Calculated properties

Task: estimate the r2SCAN result for TiC4 [R-3m].
Answer: net spin moment 0.00 Bohr magnetons per atom

Task: estimate the r2SCAN result for Hf2NbCu [P4/mmm].
Answer: lightness (L*) 78, CIELAB a* (+ red, − green) 0.00, CIE 1976 b* coordinate 5 and CIELAB chroma 5

Q: What does r2SCAN give for V2Co3Ga3 [Immm]?
A: The mean Bader atomic volume of vanadium is 10.8 Å3, the mean Bader atomic volume of cobalt is 12.6 Å3 and the mean Bader atomic volume of gallium is 12.4 Å3.

Task: estimate the optPBE-vdW result for TaNi3Al2 [P4/mmm].
Answer: lowest zone-center optical phonon frequency (negative if imaginary) 106.9 1/cm

Task: estimate the r²SCAN shifted to the HSE06 gap result for NaAlSe2 [C2/c].
Answer: photon energy hν at the 1 per micron onset of direct absorption 3.62 eV, computed absorption onset energy minus bandgap 0.28 eV, photon energy hν at the 10 per micron onset of direct absorption 4.48 eV, α_dir(589 nm) 0.00 per μm and maximum theoretical PV efficiency for a 0.5-micrometer-thick absorber (direct absorption only) 0.8 %

Q: What does r²SCAN+rVV10 give for Rb3In2I5 [C2/m]?
A: The electric field gradient (EFG) V_zz at indium nuclei is 0.66 ×10²¹ V/m², the indium electric field gradient (EFG) asymmetry parameter is 0.70, the magnitude of e²qQ/h at the In site is 12.2 MHz and the highest pure quadrupole resonance frequency of indium is 1.95 MHz.

Task: estimate the r²SCAN+U+rVV10 result for TaVO5 [Pnma].
Answer: formation energy from the elements -2.73 eV atom⁻¹

Task: estimate the r2SCAN result for GdY15O24 [C2].
Answer: C44 74.6 GPa, C55 54.8 GPa, C66 73.2 GPa, C15 -0.1 GPa, C25 -0.1 GPa and C35 0.0 GPa

Task: estimate the the study of a defect (r²SCAN+rVV10, against HSE06's band edges) result for interstitial P (P_i) in AgIn3Sb2Te2 [P-4m2].
Answer: defect formation energy (DFE) with E_F at the center of the band gap, under defect-favoring growth conditions 2.79 eV and interstitial formation energy at mid-gap (elemental reference) 2.49 eV

Q: What does HSE06 + spin-orbit coupling give for holes in Sb2Te3 [P-3m1]?
A: The thermoelectric power (TEP) at 300 K with doping of 1e+18 per cubic centimetre is 219 μV K⁻¹, the thermoelectric power (TEP) at 300 K with doping of 1e+19 per cubic centimetre is 110 μV K⁻¹, the thermoelectric power (TEP) at 300 K with doping of 1e+20 per cubic centimetre is 101 μV K⁻¹ and the thermoelectric power (TEP) at 300 K with doping of 1e+21 per cubic centimetre is 48 μV K⁻¹.

Q: What does r2SCAN give for PbNbVO6 [P3]?
A: The m_h (∥ ab) is 1.2 m_0 and the m_h* along c is 1.0 m_0.

Q: What does r²SCAN+rVV10 give for La3Y2Se6 [R-3m]?
A: The interband part of Im ε(ω) at a photon energy of 0.5 eV is 7.9, the interband part of Im ε(ω) at a photon energy of 0.75 eV is 35, the interband part of Im ε(ω) at a photon energy of 1 eV is 15, the interband part of Im ε(ω) at a photon energy of 1.25 eV is 1.4, the interband part of Im ε(ω) at a photon energy of 1.5 eV is 1.1 and the interband part of Im ε(ω) at a photon energy of 2 eV is 2.1.

Q: What does r²SCAN+rVV10 give for PtOCl3 [P2/c]?
A: The computed direct gap E_g^dir is 1.25 eV and the computed E_gap with SO coupling is 1.20 eV.

Task: estimate the r²SCAN+rVV10 result for BaSr4Te5 [I4/mmm].
Answer: distance to the convex hull 13 meV/atom, cohesive energy of the solid 4.29 eV atom⁻¹, calculated density 4.87 g/cm^3 and formation energy per atom including spin-orbit coupling -2.034 eV atom⁻¹

Task: estimate the HSE06 result for NpPuTe6 [Amm2].
Answer: computed electronic band gap 0.00 eV

Task: estimate the r²SCAN with HSE06 band edges result for an Al-for-Mg substitution (AlMg) in ordered Mg0.75Zn0.25O [Pm-3m] (Δμ at the growth limit of lowest defect ΔH_f).
Answer: defect formation energy of the +1 charge state for E_F at the valence band edge -1.72 eV and defect formation energy of the 0 charge state for E_F at the valence band edge 2.46 eV